Calculated properties

formula, space group, method, remark, result
Ta3W2Mo, P2/m, r²SCAN, -, cell volume V (Z = 1) 100.7 Å³
tetragonal Zr₃N₄ (trizirconium tetranitride), I4/mmm, r²SCAN, -, cell volume V 183.8 Å³; number of formula units Z 2
tetragonal CCrTi, P4/nmm, GGA-PBEsol, -, cell volume V (Z = 2) 63.59 Å³; volume per atom 10.60 Å³
monoclinic NbO₇Sr₂Ta, Cm, r²SCAN, -, cell volume V 392.2 Å³; number of atoms in the cell 22; volume per atom 17.83 Å³
Cs2KGeF7, P4/mbm, r²SCAN, -, cell volume V 417.8 Å³; number of formula units Z 2
rhombohedral Br₆Cs₃Tl, R3̄c, r²SCAN+rVV10, -, cell volume V (hexagonal axes) 2292 Å³; number of atoms in the cell 60
rhombohedral Al₂CuTi₂, R3m, EAM (force field), -, cell volume V (hexagonal axes) 245.8 Å³; number of formula units Z 3
rhombohedral ordered In₀.₂₅Ga₀.₇₅As₀.₂₅Sb₀.₇₅, R3m, GGA-PBEsol, -, "cell volume V (hexagonal axes, 24 atoms) 684.9 Å³"
trigonal Pb₂Pt₃, P3̄m1, r²SCAN+rVV10, -, cell volume V (Z = 1) 104.1 Å³
half-Heusler GeHfPt, F4̄3m, GGA-PBEsol, -, cell volume V 228.1 Å³; number of formula units Z 4; volume per atom 19.01 Å³
Zr6GaAl, P-6m2, MACE-MPA-0 (machine-learned potential), -, cell volume V (8 atoms) 166.4 Å³
orthorhombic TiO₂ (titanium(IV) oxide), Pnma, Buckingham (force field), doubtful: it relaxed to a cell whose proportions differ from the given one's by over 8%, cell volume V 206.5 Å³; number of atoms in the cell 12
tetragonal BaCs₂O₁₂V₄, P4/mmm, TPSS, -, cell volume V (Z = 1) 386.1 Å³
hexagonal C₂GeV₄Zn, P6̄m2, PET-OMAD-S (machine-learned potential), -, cell volume V 92.34 Å³; number of formula units Z 1; volume per atom 11.54 Å³
orthorhombic RbF·2H₂O, Pmc2₁, r²SCAN+rVV10, -, cell volume V 197.3 Å³; number of formula units Z 2
orthorhombic Bi₂Cs₂GaNa, Ibam, GGA-PBE, -, cell volume V (24 atoms) 992.2 Å³; volume per atom 41.34 Å³
Rb3CsAg2Bi2, Pm, rMS-RPBEl, -, cell volume V (8 atoms) 356.7 Å³; volume per atom 44.59 Å³
vacancy-ordered double perovskite cesium hexabromostannate(IV), -, PET-OMat-S (machine-learned potential), -, cell volume V (36 atoms) 1434 Å³
tetragonal BiNbTi, P4/nmm, GGA-PBEsol, -, cell volume V (Z = 2) 115.4 Å³
trigonal Br₉Tl₃Y₂, P3̄m1, r²SCAN+rVV10, -, cell volume V (Z = 1) 477.8 Å³
Cu5Fe3S7, R3, r²SCAN, -, cell volume V (hexagonal axes) 777.6 Å³; number of formula units Z 3; volume per atom 17.28 Å³
hübnerite (manganese tungsten oxide), -, rVV10, -, cell volume V 139.3 Å³; number of formula units Z 2
orthorhombic Cu₂IrNi₂Ta, Imm2, HSE, -, cell volume V (12 atoms) 147.1 Å³
CuCrF6, P-31c, r²SCAN+U, -, cell volume V 171.5 Å³; number of atoms in the cell 16